r²SCAN gives RhCaSi4 in No. 12 a color coordinate L* of 77, a colour parameter a* of 1, a color parameter b* of 3 and a chroma C* of 3.
r²SCAN predicts that HfTaMnRu in P4mm has a color coordinate L* of 78, a colour parameter a* of 1, a color parameter b* of -3 and a chroma C* of 3.
r²SCAN predicts that CuTi2Ge2 in No. 12 has a color coordinate L* of 75, a colour parameter a* of 0.00, a color parameter b* of 2 and a chroma C* of 2.
r²SCAN predicts that Ga8Ni4Sc in No. 139 has a color coordinate L* of 78, a colour parameter a* of -3, a color parameter b* of 1 and a chroma C* of 3.
r²SCAN gives Al4AgCu3Y2 in No. 115 a color coordinate L* of 74, a colour parameter a* of 15, a color parameter b* of 5 and a chroma C* of 16.
r²SCAN gives Al4RhSrSi2 in No. 123 a color coordinate L* of 77, a colour parameter a* of -2, a color parameter b* of 2 and a chroma C* of 2.
r²SCAN predicts that ZrMg5Sc4 in No. 123 has a color coordinate L* of 82, a colour parameter a* of -4, a color parameter b* of 2 and a chroma C* of 5.
r²SCAN predicts that Zn3AuAg3 in No. 65 has a color coordinate L* of 91, a colour parameter a* of 1, a color parameter b* of -1 and a chroma C* of 2.
r²SCAN predicts that GaTa4Ge in No. 124 has a color coordinate L* of 77, a colour parameter a* of 0.00, a color parameter b* of 0.00 and a chroma C* of 0.00.
r²SCAN predicts that BaLi4 in No. 194 has a color coordinate L* of 92, a colour parameter a* of -1, a color parameter b* of 2 and a chroma C* of 2.
r²SCAN predicts that CuMgCa2 in No. 63 has a color coordinate L* of 85, a colour parameter a* of -2, a color parameter b* of 5 and a chroma C* of 5.
r²SCAN predicts that Au2Ag5Cu in No. 55 has a color coordinate L* of 92, a colour parameter a* of 1, a color parameter b* of 20 and a chroma C* of 20.
r²SCAN predicts that Mg6Ir2Pt in P-3m1 has a color coordinate L* of 78, a colour parameter a* of 4, a color parameter b* of 5 and a chroma C* of 6.
r²SCAN gives CuCoCa2N in No. 123 a color coordinate L* of 73, a colour parameter a* of 3, a color parameter b* of 1 and a chroma C* of 3.
r²SCAN gives Y3Ru2Ag in P4/mmm a color coordinate L* of 75, a colour parameter a* of -1, a color parameter b* of 5 and a chroma C* of 5.
r²SCAN predicts that Al9TiSc2 in No. 123 has a color coordinate L* of 80, a colour parameter a* of -1, a color parameter b* of 1 and a chroma C* of 2.
r²SCAN predicts that La3NiPd3 in Imm2 has a color coordinate L* of 77, a colour parameter a* of 3, a color parameter b* of 3 and a chroma C* of 5.
r²SCAN+rVV10 gives Ag3SbSe4 in No. 121 a color coordinate L* of 57, a colour parameter a* of 0.00, a color parameter b* of -7 and a chroma C* of 7.
r²SCAN predicts that CaSc2In9 in P4/mmm has a color coordinate L* of 88, a colour parameter a* of -1, a color parameter b* of 6 and a chroma C* of 6.
r²SCAN predicts that AlZnRhTi in No. 216 has a color coordinate L* of 78, a colour parameter a* of 6, a color parameter b* of 7 and a chroma C* of 9.
r²SCAN predicts that Ti4Ag3YO12 in No. 204 has a color coordinate L* of 59, a colour parameter a* of 2, a color parameter b* of 6 and a chroma C* of 6.
r²SCAN gives InTi3C2 MAX phase a color coordinate L* of 75, a colour parameter a* of 4, a color parameter b* of -2 and a chroma C* of 4.
r²SCAN predicts that TiFe4Pt in F-43m has a color coordinate L* of 82, a colour parameter a* of -1, a color parameter b* of 7 and a chroma C* of 7.
r²SCAN predicts that In3Au2Ti3 in No. 189 has a color coordinate L* of 78, a colour parameter a* of -1, a color parameter b* of 4 and a chroma C* of 4.